DFT results

crystal	space group	functional	remark	orientationally averaged ρλ figure of merit [10⁻¹⁶ Ω m²]	c-axis resistivity scaling figure of merit (ρ_0λ) [10⁻¹⁶ Ω m²]
PtAuIn2	P-3m1	GGA-PBEsol	doubtful	10.18	16.72